compound & symmetry & case & theory & remark & result \\
\hline
Tl$_{2}$Mn$_{3}$Cl$_{8}$ & C2/m, no. 12 & at 300 kelvin & r2SCAN+U+rVV10 & - & phonon thermal conductivity (κ$_{ph}$) 0.66 W/m-K; lattice contribution to thermal conductivity in the isotopically pure limit 0.66 W/m-K; lattice thermal conductivity at a grain size of 100 nm 0.57 W/m-K; lattice thermal diffusivity 0.46 mm²/s; isochoric heat capacity per unit volume 1.45 MJ/(m³ K); heat-capacity-weighted anharmonic linewidth (% of frequency) 7.1 \\
Cd$_{2}$Sn$_{2}$Sb$_{3}$As & C2, no. 5 & at 600 kelvin & r2SCAN+rVV10 & - & κ$_{L}$ along a 2.0 W/m-K; lattice thermal conductivity along the b axis 2.0 W/m-K; phonon thermal conductivity parallel to c 1.9 W/m-K \\
BaCrP$_{2}$O$_{7}$ & P$\bar{1}$, no. 2 & at 300 kelvin & r2SCAN+U & - & phonon thermal conductivity (κ$_{ph}$) 2.1 W/m-K; lattice contribution to thermal conductivity in the isotopically pure limit 2.1 W/m-K; lattice thermal conductivity at a grain size of 100 nm 1.8 W/m-K; lattice thermal diffusivity 1.0 mm²/s; isochoric heat capacity per unit volume 2.10 MJ/(m³ K); heat-capacity-weighted anharmonic linewidth (% of frequency) 2.5 \\
samarium oxysulfide & P$\bar{3}$m1, no. 164 & at 300 kelvin & r²SCAN & - & κ$_{L}$ along a 16 W/m-K; lattice thermal conductivity along the b axis 16 W/m-K; phonon thermal conductivity parallel to c 11 W/m-K \\
cubic spinel zinc orthogermanate & Fd$\bar{3}$m, no. 227 & at 600 kelvin & r²SCAN & - & phonon thermal conductivity (κ$_{ph}$) 5.1 W/m-K; lattice contribution to thermal conductivity in the isotopically pure limit 5.2 W/m-K; lattice thermal conductivity at a grain size of 100 nm 3.8 W/m-K; lattice thermal diffusivity 1.4 mm²/s; isochoric heat capacity per unit volume 3.73 MJ/(m³ K); heat-capacity-weighted anharmonic linewidth (% of frequency) 5.6 \\
MgNbOsAl & F$\bar{4}$3m, no. 216 & at 300 kelvin & r²SCAN & - & phonon thermal conductivity (κ$_{ph}$) 14 W/m-K; lattice contribution to thermal conductivity in the isotopically pure limit 14 W/m-K; lattice thermal conductivity at a grain size of 100 nm 8.7 W/m-K; lattice thermal diffusivity 5.8 mm²/s; isochoric heat capacity per unit volume 2.38 MJ/(m³ K); heat-capacity-weighted anharmonic linewidth (% of frequency) 0.61 \\
AgIn5Se4S4 & P-42m & at 600 K & r2SCAN+rVV10 & - & κ$_{L}$ along a 1.0 W/m-K; lattice thermal conductivity along the b axis 1.0 W/m-K; phonon thermal conductivity parallel to c 0.46 W/m-K \\
BaPd(PO$_{4}$)$_{2}$ & R$\bar{3}$, no. 148 & at 300 kelvin & r²SCAN & - & phonon thermal conductivity (κ$_{ph}$) 4.6 W/m-K; lattice contribution to thermal conductivity in the isotopically pure limit 4.7 W/m-K; lattice thermal conductivity at a grain size of 100 nm 3.3 W/m-K; lattice thermal diffusivity 2.1 mm²/s; isochoric heat capacity per unit volume 2.19 MJ/(m³ K); heat-capacity-weighted anharmonic linewidth (% of frequency) 1.9 \\
Na$_{3}$Ca$_{3}$GaP$_{4}$ & P6$_{3}$mc, no. 186 & at 300 kelvin & r²SCAN & - & κ$_{L}$ along a 1.7 W/m-K; lattice thermal conductivity along the b axis 1.7 W/m-K; phonon thermal conductivity parallel to c 2.0 W/m-K \\
V$_{3}$OF$_{5}$ & C2/m, no. 12 & at 300 kelvin & r2SCAN+U & - & κ$_{L}$ along a 11 W/m-K; lattice thermal conductivity along the b axis 8.4 W/m-K; phonon thermal conductivity parallel to c 8.5 W/m-K \\
chromium monogermanide & P2$_{1}$3, no. 198 & at 300 kelvin & r²SCAN & metallic, and in good metals electrons carry most of the heat; the lattice part leaves out scattering by electrons, so may be too high & phonon thermal conductivity (κ$_{ph}$) 3.9 W/m-K; lattice contribution to thermal conductivity in the isotopically pure limit 3.9 W/m-K; lattice thermal conductivity at a grain size of 100 nm 2.7 W/m-K; lattice thermal diffusivity 1.5 mm²/s; isochoric heat capacity per unit volume 2.65 MJ/(m³ K); heat-capacity-weighted anharmonic linewidth (% of frequency) 1.9 \\
Ca3Si2P4 & P21/c & at 300 K & r²SCAN & - & κ$_{L}$ along a 6.1 W/m-K; lattice thermal conductivity along the b axis 5.6 W/m-K; phonon thermal conductivity parallel to c 7.2 W/m-K \\